First-principles data

crystal	symmetry	theory	result
Pt₃Zn₂Al	P3̄m1	r²SCAN	mean atoms-in-molecules (AIM) charge on Pt -1.18 e; mean atoms-in-molecules (AIM) charge on Zn 0.68 e; mean atoms-in-molecules (AIM) charge on Al 2.18 e
SbCl₃ (butter of antimony)	Pnma	r2SCAN+rVV10	mean atoms-in-molecules (AIM) charge on Sb 1.68 e; mean atoms-in-molecules (AIM) charge on Cl -0.56 e
Y₃ScSe₄	Cmmm	r²SCAN	mean atoms-in-molecules (AIM) charge on Y 1.69 e; mean atoms-in-molecules (AIM) charge on Sc 1.56 e; mean atoms-in-molecules (AIM) charge on Se -1.65 e
Ti₂IrPdAl₂	P6̄m2	r²SCAN	mean atoms-in-molecules (AIM) charge on Ti 1.23 e; mean atoms-in-molecules (AIM) charge on Ir -3.43 e; mean atoms-in-molecules (AIM) charge on Pd -2.19 e; mean atoms-in-molecules (AIM) charge on Al 1.58 e
Dy2Mo3O10(SeO3)2·H2O	P21/m	r²SCAN	mean atoms-in-molecules (AIM) charge on Dy 2.33 e; mean atoms-in-molecules (AIM) charge on Mo 2.83 e; mean atoms-in-molecules (AIM) charge on H 0.63 e; mean atoms-in-molecules (AIM) charge on Se 2.13 e; mean atoms-in-molecules (AIM) charge on O -1.10 e
CaMgCrO₄F	C2/c	r2SCAN+U	mean atoms-in-molecules (AIM) charge on Ca 1.66 e; mean atoms-in-molecules (AIM) charge on Mg 1.78 e; mean atoms-in-molecules (AIM) charge on Cr 2.11 e; mean atoms-in-molecules (AIM) charge on O -1.16 e; mean atoms-in-molecules (AIM) charge on F -0.89 e
TiV₂Te₆	C2/m	r2SCAN+rVV10	mean atoms-in-molecules (AIM) charge on Ti 1.45 e; mean atoms-in-molecules (AIM) charge on V 1.13 e; mean atoms-in-molecules (AIM) charge on Te -0.62 e
V2Fe3Rh3	Pmmm	r²SCAN	mean atoms-in-molecules (AIM) charge on V 1.09 e; mean atoms-in-molecules (AIM) charge on Fe 0.18 e; mean atoms-in-molecules (AIM) charge on Rh -0.91 e
Tl2SnVBr6	P21/c	r2SCAN+U+rVV10	mean atoms-in-molecules (AIM) charge on Tl 0.70 e; mean atoms-in-molecules (AIM) charge on Sn 1.22 e; mean atoms-in-molecules (AIM) charge on V 1.36 e; mean atoms-in-molecules (AIM) charge on Br -0.66 e
Ba₂Rh₅Ge₄	Fmmm	r²SCAN	mean atoms-in-molecules (AIM) charge on Ba 1.29 e; mean atoms-in-molecules (AIM) charge on Rh -0.61 e; mean atoms-in-molecules (AIM) charge on Ge 0.11 e
La5Fe2Bi	Fmmm	r²SCAN	mean atoms-in-molecules (AIM) charge on La 0.92 e; mean atoms-in-molecules (AIM) charge on Fe -1.42 e; mean atoms-in-molecules (AIM) charge on Bi -1.74 e
Ca₄Ru₆O₁₉	I23	r²SCAN	mean atoms-in-molecules (AIM) charge on Ca 1.65 e; mean atoms-in-molecules (AIM) charge on Ru 2.13 e; mean atoms-in-molecules (AIM) charge on O -1.02 e
La₅Ga₂Ge	I4/mcm	r²SCAN	mean atoms-in-molecules (AIM) charge on La 1.03 e; mean atoms-in-molecules (AIM) charge on Ga -1.59 e; mean atoms-in-molecules (AIM) charge on Ge -1.96 e
C4H5CuN2S3	P21/c	r2SCAN+rVV10	mean atoms-in-molecules (AIM) charge on Cu 0.63 e; mean atoms-in-molecules (AIM) charge on C 0.24 e; mean atoms-in-molecules (AIM) charge on N -1.35 e; mean atoms-in-molecules (AIM) charge on H 0.15 e; mean atoms-in-molecules (AIM) charge on S 0.10 e
Y₂Co₂Ru	C2/c	r²SCAN	mean atoms-in-molecules (AIM) charge on Y 1.55 e; mean atoms-in-molecules (AIM) charge on Co -0.87 e; mean atoms-in-molecules (AIM) charge on Ru -1.38 e
Ag₃Bi₈S₁₃	C2/m	r2SCAN+rVV10	mean atoms-in-molecules (AIM) charge on Ag 0.48 e; mean atoms-in-molecules (AIM) charge on Bi 1.29 e; mean atoms-in-molecules (AIM) charge on S -0.91 e